Computed values

r2SCAN predicts that LaPtAs [I41md, #109] has a mean Bader charge (La) of 1.68 e, a mean Bader charge (Pt) of -1.06 e and a mean Bader charge (As) of -0.62 e.
r2SCAN predicts that Co2Sn3 [C2/c, #15] has a mean Bader charge (Co) of -0.43 e and a mean Bader charge (Sn) of 0.28 e.
r2SCAN gives RbK3Os2O6 [P-3, #147] a mean Bader charge (Rb) of 0.87 e, a mean Bader charge (K) of 0.86 e, a mean Bader charge (Os) of 1.47 e and a mean Bader charge (O) of -1.07 e.
r2SCAN predicts that TiV6Mo3 [P21/m] has a mean Bader charge (Ti) of 0.88 e, a mean Bader charge (V) of 0.28 e and a mean Bader charge (Mo) of -0.86 e.
r2SCAN gives ZrTiCo2Sb2 [Pm] a mean Bader charge (Zr) of 1.51 e, a mean Bader charge (Ti) of 1.38 e, a mean Bader charge (Co) of -0.92 e and a mean Bader charge (Sb) of -0.52 e.
r2SCAN gives Hf3NiPd3As4 [Pm, #6] a mean Bader charge (Hf) of 1.73 e, a mean Bader charge (Ni) of -0.13 e, a mean Bader charge (Pd) of -0.53 e and a mean Bader charge (As) of -0.87 e.
r2SCAN gives Ho2S3 [Pnma, #62] a mean Bader charge (Ho) of 1.96 e and a mean Bader charge (S) of -1.30 e.
r2SCAN gives BaAu [Cmcm, #63] a mean Bader charge (Ba) of 1.21 e and a mean Bader charge (Au) of -1.21 e.
r2SCAN gives Ba5MnN5 [C2/m, #12] a mean Bader charge (Ba) of 1.24 e, a mean Bader charge (Mn) of 1.54 e and a mean Bader charge (N) of -1.51 e.
r²SCAN+U gives SrIn2UBr8 [P-1, #2] a mean Bader charge (Sr) of 1.61 e, a mean Bader charge (In) of 0.76 e, a mean Bader charge (U) of 2.24 e and a mean Bader charge (Br) of -0.67 e.
r2SCAN gives Ca2ScPt4Al3 [P-4m2] a mean Bader charge (Ca) of 1.44 e, a mean Bader charge (Sc) of 1.56 e, a mean Bader charge (Pt) of -2.43 e and a mean Bader charge (Al) of 1.76 e.
r2SCAN gives W4Rh5Zn [P4/mmm, #123] a mean Bader charge (W) of 0.74 e, a mean Bader charge (Rh) of -0.66 e and a mean Bader charge (Zn) of 0.35 e.
r2SCAN gives Pu2TcAu [P4/mmm, #123] a mean Bader charge (Pu) of 0.91 e, a mean Bader charge (Tc) of -0.90 e and a mean Bader charge (Au) of -0.91 e.
r2SCAN predicts that Ti4VGe3 [I4/mcm, #140] has a mean Bader charge (Ti) of 1.10 e, a mean Bader charge (V) of 0.58 e and a mean Bader charge (Ge) of -1.66 e.
r²SCAN+rVV10 predicts that C10H4I2 [P21/c, #14] has a mean Bader charge (C) of -0.11 e and a mean Bader charge (I) of 0.40 e.
r2SCAN predicts that Y2Zn16Ga [R3m, #160] has a mean Bader charge (Y) of 1.62 e, a mean Bader charge (Zn) of -0.18 e and a mean Bader charge (Ga) of -0.30 e.
r2SCAN gives CrNiRh6 [P4/mmm] a mean Bader charge (Cr) of 1.04 e, a mean Bader charge (Ni) of 0.26 e and a mean Bader charge (Rh) of -0.22 e.
r2SCAN gives CaLaAl3O7 [P21, #4] a mean Bader charge (Ca) of 1.65 e, a mean Bader charge (La) of 2.22 e, a mean Bader charge (Al) of 2.55 e and a mean Bader charge (O) of -1.65 e.
r²SCAN+rVV10 predicts that Hg3Tl4S2 [C2/m] has a mean Bader charge (Hg) of -0.05 e, a mean Bader charge (Tl) of 0.49 e and a mean Bader charge (S) of -0.91 e.
r2SCAN gives HfPtGa [P-62m, #189] a mean Bader charge (Hf) of 1.83 e, a mean Bader charge (Pt) of -1.98 e and a mean Bader charge (Ga) of 0.15 e.
r2SCAN predicts that NbVW6 [P4/mmm, #123] has a mean Bader charge (Nb) of 0.81 e, a mean Bader charge (V) of 0.87 e and a mean Bader charge (W) of -0.28 e.
r²SCAN+rVV10 predicts that Cs3La2CeTe6 [C2/m, #12] has a mean Bader charge (Cs) of 0.76 e, a mean Bader charge (La) of 1.77 e, a mean Bader charge (Ce) of 1.73 e and a mean Bader charge (Te) of -1.26 e.
r²SCAN+rVV10 predicts that La2MgNiBi [P4/mmm, #123] has a mean Bader charge (La) of 1.22 e, a mean Bader charge (Mg) of 1.35 e, a mean Bader charge (Ni) of -2.11 e and a mean Bader charge (Bi) of -1.69 e.
r2SCAN gives CsCl-type TmAu a mean Bader charge (Tm) of 1.66 e and a mean Bader charge (Au) of -1.66 e.